{"formula": "PuAl4", "sg": "Imma", "xc": "r2SCAN meta-GGA", "remark": "metallic, and in good metals electrons carry most of the heat", "B/G ratio": 1.32, "longitudinal sound velocity [km/s]": 5.03, "S-wave velocity VS [km/s]": 3.09, "Debye velocity [km/s]": 3.41, "θ_Debye [K]": 382, "κ_min [W/(m K)]": 0.88}
{"formula": "orthorhombic diindium trioxide", "sg": "No. 61", "case": "conduction electrons", "xc": "HSE06 + spin-orbit coupling", "thermoelectric power at 600 K and a carrier density of 1e+18 cm⁻³ [μV/K]": -379, "thermoelectric power at 600 K and a carrier density of 1e+19 cm⁻³ [μV/K]": -191, "thermoelectric power at 600 K and a carrier density of 1e+20 cm⁻³ [μV/K]": -60}
{"formula": "monoclinic MnPd2Cd", "sg": "No. 10", "xc": "r2SCAN meta-GGA", "formation energy per atom [eV/atom]": -0.48}
{"formula": "Ti2MnGa2", "sg": "P4/mbm", "xc": "r2SCAN meta-GGA", "principal EFG component Vzz at the Ti site [×10²¹ V/m²]": -2.22, "EFG asymmetry parameter η at the Ti site": 0.12, "magnitude of the Ti quadrupole coupling constant [MHz]": 13.3, "highest NQR transition frequency for Ti [MHz]": 2.84, "principal EFG component Vzz at the Mn site [×10²¹ V/m²]": 2.78, "EFG asymmetry parameter η at the Mn site": 0.00}
{"formula": "tetragonal WMoPt2", "sg": "No. 123", "xc": "SOGGA", "bulk modulus K [GPa]": 323}
{"formula": "tetragonal NiPdAl2", "sg": "No. 123", "xc": "r2SCAN meta-GGA", "volume [Å3/atom]": 13.0}
{"formula": "monoclinic La4PdO7", "sg": "No. 12", "xc": "r2SCAN meta-GGA", "E(VB) − E(VB−1) [eV]": 0.09}
{"formula": "monoclinic BaCdTiSe4", "sg": "No. 11", "case": "at the lattice parameters of BaSrTiSe4", "xc": "DFT (PBEsol)", "remark": "doubtful: a control may not isolate what it is meant to, or may not be quite as described", "mh* (harmonic average over directions) [m_0]": 0.866}
{"formula": "NiAuGe2", "sg": "P-3m1", "xc": "r2SCAN meta-GGA", "bulk resistivity times mean free path along the axis where the product is largest [×10⁻¹⁶ Ω m²]": 14.7}
{"formula": "MoW3Te8", "sg": "Imm2", "case": "-1% biaxial strain in the (010) plane", "xc": "rev-vdW-DF2", "energy difference ΔE with respect to the unstrained lattice [meV atom⁻¹]": 2.546, "direction-averaged in-plane stress σip (positive for tension) [GPa]": -1.585}
{"formula": "trigonal MnCr2VTe6", "sg": "No. 163", "xc": "r2SCAN meta-GGA", "magnetic moment per atom [μB per atom]": 1.21}
{"formula": "cubic Cu3MnSe4", "sg": "No. 215", "xc": "r2SCAN meta-GGA", "average on-site force constant of Cu [N/m]": 85, "average on-site force constant of Mn [N/m]": 178, "average on-site force constant of Se [N/m]": 119}
{"formula": "CsZnAuSe2", "sg": "Cmme", "xc": "r2SCAN meta-GGA", "formation energy per atom [eV/atom]": -0.89}
{"formula": "cubic dicobalt silicide", "sg": "No. 225", "xc": "r2SCAN-L", "mean density of states in a window of roughly ±0.2 eV centred on EF [states/eV per atom]": 1.416, "average Fermi velocity [10⁵ m/s]": 3.015, "spin polarization ratio near the Fermi energy [%]": -28.16, "largest on-site spin moment [μB]": 0.176}
{"formula": "In5Sb", "sg": "Cmmm", "xc": "r2SCAN meta-GGA", "volume [Å3/atom]": 27.4}
{"formula": "orthorhombic CrPS3", "sg": "No. 62", "xc": "r2SCAN+rVV10", "magnetic moment per atom [μB per atom]": 0.00}
{"formula": "triclinic RbInI3", "sg": "No. 2", "xc": "r2SCAN+rVV10 shifted to the HSE06 gap", "refractive index extrapolated to infinite wavelength": 1.99, "high-frequency dielectric constant ε∞": 3.97, "real refractive index (589 nm)": 2.11, "birefringence in the long-wavelength limit": 0.030, "589 nm birefringence": 0.088, "Abbe number Vd": 9.7}
{"formula": "tetragonal CaCuSF", "sg": "No. 129", "xc": "r2SCAN meta-GGA", "√⟨u_c²⟩ of Ca at 298 K [angstrom]": 0.092, "rms thermal displacement of Ca atoms normal to the c axis at 298 K [angstrom]": 0.087, "√⟨u_c²⟩ of Cu at 298 K [angstrom]": 0.132, "rms thermal displacement of Cu atoms normal to the c axis at 298 K [angstrom]": 0.130, "√⟨u_c²⟩ of S at 298 K [angstrom]": 0.090, "rms thermal displacement of S atoms normal to the c axis at 298 K [angstrom]": 0.089}
{"formula": "tetragonal Ca2Rh2In", "sg": "No. 127", "xc": "r2SCAN meta-GGA", "C11 [GPa]": 137, "C12 [GPa]": 79.2, "C13 [GPa]": 46.4, "C33 [GPa]": 107, "C44 [GPa]": 32.0, "C66 [GPa]": 46.6}
{"formula": "GaGe2Bi", "sg": "I-42d", "xc": "DFT (PBEsol)", "C33 [GPa]": 78.44, "C44 [GPa]": 33.29, "Hill-averaged Poisson ratio": 0.279, "polycrystalline P-wave velocity [km/s]": 3.669, "transverse elastic wave velocity in the polycrystal [km/s]": 2.031, "elastic Debye temperature θD [K]": 223.7}
{"formula": "cubic ScIrCoGe", "sg": "No. 216", "case": "pressure: 20 GPa", "xc": "WC", "magnetic moment per atom [μB per atom]": 0.25}
{"formula": "monoclinic LaMoO4", "sg": "No. 15", "case": "T = 300 K", "xc": "r2SCAN+U", "lattice thermal conductivity (κl) along [100] [W/(m K)]": 3.1, "phonon thermal conductivity along b [W/(m K)]": 2.6, "κph ∥ c [W/(m K)]": 3.4}
{"formula": "hexagonal WMoSe2S2", "sg": "No. 187", "case": "F substituting for S", "xc": "r2SCAN+rVV10 with HSE06 band edges", "(0/+1) level relative to the valence band maximum [eV]": 0.46, "(0/+1) level's depth below the conduction band minimum [eV]": 0.80}
{"formula": "rhombohedral Mg2YN", "sg": "No. 166", "xc": "HSE06 hybrid DFT", "mean density of states in a window of roughly ±0.2 eV centred on EF [states/eV per atom]": 0.305, "average Fermi velocity [10⁵ m/s]": 3.732, "Hill-averaged shear modulus GH [GPa]": 23.64, "Young's modulus (Voigt–Reuss–Hill average) [GPa]": 62.19, "C11 [GPa]": 138.3, "C12 [GPa]": 44.50}